With rev-vdW-DF2, we obtain for B1 Br1 O1 (Pnma) a total spin moment of 0.00 μB per formula unit.
Calculations on La2ZrO5 (C2/m) with DFT (r2SCAN) yield a total spin moment of 0.00 μB per formula unit.
Calculations on Cd4 Mg1 Se4 Te1 (I-4) with DFT (r2SCAN) yield a total spin moment of 0.00 μB per formula unit.
Calculations on Ba3 Nb4 O12 (Im-3m) with DFT (r2SCAN) yield a total spin moment of 0.00 μB per formula unit.
With DFT (r2SCAN), we obtain for Sc2 Si3 (Fdd2) a total spin moment of 0.00 μB per formula unit.
With DFT (r2SCAN), we obtain for Cs1 O3 Ta1 (Pmma) a total spin moment of 0.00 μB per formula unit.
Calculations on SrTcO4 (I41/a) with DFT (PBE) yield a total spin moment of 0.00 μB per formula unit.
Calculations on Cu3 O4 (P21/c) with DFT (r2SCAN) yield a total spin moment of 0.8 μB per formula unit.
With DFT (r2SCAN), we obtain for TiCo (Pm-3m) a total spin moment of 0.90 μB per formula unit.
With r²SCAN+rVV10, we obtain for Na2 O4 Si1 Zn1 (Pc) a total spin moment of 0.00 μB per formula unit.
Calculations on Cd1 In1 P1 S1 (R3m) with DFT (r2SCAN) yield a total spin moment of 0.00 μB per formula unit.
Calculations on Hg1 Mo1 N2 (P63/mmc) with r²SCAN+rVV10 yield a total spin moment of 0.00 μB per formula unit.